First-principles data

PBEsol+SOC gives rhombohedral BiYMn2O6 (R3) a total magnetic moment per formula unit of 7.99 μB. DFT-HSE06 predicts that orthorhombic Ta16NiMg7O48 (Fmmm) (remark: the magnetic order is undecided) has a total magnetic moment per formula unit of 2.00 μB. DFT-HSE06 predicts that tetragonal NiCo4RhIr2 (P4/mmm) has a total magnetic moment per formula unit of 12.02 μB. DFT-r2SCAN gives monoclinic GaNi2S3 (Cc) a total magnetic moment per formula unit of 0.00 μB. DFT-r2SCAN predicts that cubic Al4Cu3BiO12 (Im-3) has a total magnetic moment per formula unit of 0.00 μB. DFT-r2SCAN gives trigonal PdCs2C2 (P-3m1) a total magnetic moment per formula unit of 0.00 μB. DFT-r2SCAN predicts that hexagonal AlCaSi (P6_3/mmc) has a total magnetic moment per formula unit of 0.00 μB. r²SCAN+rVV10 gives monoclinic Bi2Pd3S2 (C2/m) a total magnetic moment per formula unit of 0.00 μB. r²SCAN+U predicts that monoclinic CeLiI3 (P2_1/m) has a total magnetic moment per formula unit of 2.0 μB. MS-PBEl predicts that cubic Ru3PuC (Pm-3m) (remark: other calculations of this phase find no net moment) has a total magnetic moment per formula unit of 3.79 μB. DFT-r2SCAN predicts that orthorhombic PtBaAs2 (Cmcm) has a total magnetic moment per formula unit of 0.00 μB. r²SCAN+rVV10 gives HgSbP (P3m1) a total magnetic moment per formula unit of 0.00 μB. r²SCAN+rVV10 predicts that ZnTaWN3 (P3m1) has a total magnetic moment per formula unit of 0.00 μB. DFT-PBE predicts that FeCoNi (Imm2) has a total magnetic moment per formula unit of 4.77 μB. DFT-PBEsol predicts that monoclinic BiHgSb (Cm) has a total magnetic moment per formula unit of 0.00 μB. optPBE-vdW predicts that monoclinic Cu3Ag2Co2 (C2/m) (remark: another spin order may be lower) has a total magnetic moment per formula unit of 3.12 μB.